Simulation summary

Rb2TiTeO6 in R3
functional: r2SCAN+rVV10
incompressibility: 77 GPa

Cs₂GeO₂Se in P2₁/m, no. 11
functional: r2SCAN+rVV10
average volume per atom: 29.3 Å³/atom

AgMgGaSe₃(3 1 1̄) slab in Cm, no. 8
functional: r2SCAN
surface energy γ: 0.42 J m⁻²

Sr₃GaP₃(1 0 0) slab in Cmce, no. 64, terminated by 2 Sr, with 2 P beneath, from the bulk band edges
functional: HSE06
surface EA: 2.26 eV

La₄N₂S₃ in C2/c, no. 15, -3% [010] uniaxial strain
functional: r2SCAN
longest center-to-vertex distance in the N coordination polyhedron: 2.376 Å
⟨ε⊥⟩: 1.379 %

tetragonal MoSi₂(101)/cubic La₂Zr₂O₇(110)
functional: r2SCAN+rVV10
remark: this method failed a lab check: work of separation
ideal work of separation: 0.88 J m⁻²

PrFe₄P₁₂ in Im3̄, no. 204
functional: r2SCAN+D3
elastic tensor component C33: 361 GPa
elastic tensor component C44: 128 GPa
elastic tensor component C66: 128 GPa

Ra₃Y₂MoO₉ in P3̄m1, no. 164
functional: HSE06
calculated min. direct gap: 3.33 eV
bandgap calculated with spin–orbit coupling (SOC): 3.19 eV
calculated lowest direct energy gap with spin–orbit effects: 3.24 eV

Mg₂TaN₃ in Cmc2₁, no. 36
functional: r2SCAN
Psp: 101 μC/cm2
ferroelectric switching barrier (upper bound): 41.0 meV per atom
upper limit on the depth of the polar energy well: -30.5 meV per atom
upper bound on the theoretical polarization switching field: 10.2 MV/cm
nonpolar reference energy per atom above the polar state: -30.5 meV per atom

RbCdBr3 in C2/c
functional: HSE06
calculated min. direct gap: 2.51 eV

ordered CsSi₀.₅Ge₀.₅H₃ in Pm, no. 6
functional: r2SCAN
softest optical mode frequency at q = 0 (negative if unstable): 38.34 cm^-1
average high-frequency dielectric constant: 3.198
zero-frequency electronic refractive index (directional average): 1.788

LaYO3 in P6/mmm, (10-11) surface, 4.0 Å film
functional: r2SCAN
surface energy γ: 0.70 J m⁻²

CuSc₅Te₈ in F4̄3m, no. 216
functional: r2SCAN+rVV10 and r2SCAN
largest longitudinal piezoelectric stress constant: 0.01 C/m2
longitudinal d_max: 0.2 pC/N
highest piezoelectric d constant for shear deformation: 0.3 pC/N
hydrostatic piezoelectric strain coefficient (magnitude): 0.0 pC/N
maximum longitudinal piezoelectric voltage coefficient: 1.4 mV m/N
max. thickness-mode k²: 0.0 %

AgScS₂ in P3̄m1, no. 164, Sc-on-Ag antisite (ScAg)
functional: r2SCAN with HSE06 band edges
remark: further charges may be stable
emission FWHM at 300 K for hole capture in charge state +1: 0.29 eV

Si₀.₄N₀.₄O₀.₂ glass, Cl interstitial (Clᵢ), site mean, εF = ε_VBM, chemical potential taken from the total energy of the Cl₂ molecule
functional: HSE06
remark: this method failed its lab check in oxides; a learned potential made the glass
E_f (q = +1): 0.84 eV
E_f (q = 0): 2.00 eV
E_f (q = -1): 2.95 eV

WSe₂/MoSeS vdW heterojunction
functional: r2SCAN+rVV10
interlayer binding energy: 17.61 meV/Å^2
van der Waals gap: 3.455 Å
interface dipole (ID): -0.089 eV

LiGe(1 0 1) slab in I4₁/a, no. 88, terminated by half a layer of Li, with Ge and 2 Li beneath and, on the other side, terminated by half a layer of Li, with Li, Ge and Ge beneath
functional: r2SCAN
mean E_surf: 0.69 J m⁻²
mean direction-averaged surface stress (tensile positive): 0.6 N/m

V12Sn3Ge in Pmmm
functional: r2SCAN
mean atoms-in-molecules (AIM) basin volume for V: 12.7 Å^3
mean atoms-in-molecules (AIM) basin volume for Sn: 22.4 Å^3
mean atoms-in-molecules (AIM) basin volume for Ge: 18.7 Å^3

Sr₂MgPd₃Zn₄ in P4̄m2, no. 115
functional: r2SCAN
incompressibility: 67 GPa

Cs₄BeP₂ in R3̄m, no. 166
functional: r2SCAN
static relative permittivity: 9.0

PdPtBi in C2/m
functional: r2SCAN
modulus of rigidity: 25.5 GPa
Young's modulus (Y): 69.8 GPa
Poisson coefficient: 0.37
crystallographic density Dx: 13.9 g/cc
bulk modulus: 84.4 GPa
AU: 1.3

RbMnSn₂I₈ in P1̄, no. 2
functional: r2SCAN+U+rVV10
absolute value of eQV_zz/h at the manganese nucleus: 23.3 MHz
frequency of the uppermost Mn NQR line: 6.35 MHz

MgSn₅Se₆ in C2/m, no. 12, [100], [010] shear strain component = +5.4%
functional: PBEsol
E(ε) − E(0): 7.043 meV per atom
σ_shear: 1.625 GPa

CsSrTaSe₄ in P2₁/m, no. 11
functional: r2SCAN+rVV10
absolute value of eQV_zz/h at the strontium nucleus: 28.4 MHz
frequency of the uppermost Sr NQR line: 4.65 MHz
main component Vzz of the EFG tensor at Ta: -7.82 ×10²¹ V/m²
(Vxx − Vyy)/Vzz at the Ta site: 0.69
absolute value of eQV_zz/h at the tantalum nucleus: 599 MHz
frequency of the uppermost Ta NQR line: 122 MHz